DFT results

With r2SCAN, we obtain for W3Mo5 (space group Cmmm) a cell volume of 251.8 Å³ and a number of atoms in the cell of 16.
Calculations on orthorhombic Ta4Mo3Ir (space group Pmmm, orthorhombic) with PET-OMAD-S (machine-learned potential) yield a unit-cell volume of 129.5 Å³, a number of atoms in the cell of 8 and a volume per atom of 16.18 Å³.
With PBE+D3(BJ), we obtain for monoclinic TiMoSe2Te2 (space group Pm, monoclinic) a volume of the unit cell of 269.2 Å³, a number of atoms in the cell of 12 and a volume per atom of 22.43 Å³.
Calculations on Al3B2As4Sb (space group Cm) with r2SCAN yield a volume of the unit cell of 400.3 Å³ and a number of formula units Z of 2.
With r2SCAN, we obtain for monoclinic Cs4IrO4 (space group C2/m, monoclinic) a cell volume of 448.8 Å³ and a number of atoms in the cell of 18.
With r2SCAN, we obtain for tetragonal SrAg2Br4 (space group I4/mmm, tetragonal) a conventional cell volume of 410.2 Å³ and a number of atoms in the cell of 14.
Calculations on double perovskite Cs2AgInF6 (space group Fm-3m, cubic) with HSE06 yield a volume of the conventional unit cell (40 atoms) of 768.0 Å³.
With r2SCAN+rVV10, we obtain for monoclinic LaBiSbO6 (space group C2/c, monoclinic) a unit-cell volume (72 atoms) of 1004 Å³.
Calculations on hexagonal MgAu4Al2 (space group P63/mmc, hexagonal) with r2SCAN yield a cell volume V of 236.7 Å³ and a number of atoms in the cell of 14.
Calculations on BaNCSCl (space group P21/m) with r2SCAN yield a unit cell volume (10 atoms) of 234.7 Å³.
With r2SCAN, we obtain for orthorhombic Cu5Ag3 (space group Amm2, orthorhombic) a cell volume V (Z = 2) of 219.9 Å³.
Calculations on tetragonal Ti4Cu3 (space group I4/mmm, tetragonal) with MACE-MPA-0 (machine-learned potential) yield a conventional cell volume of 207.8 Å³ and a number of formula units Z of 2.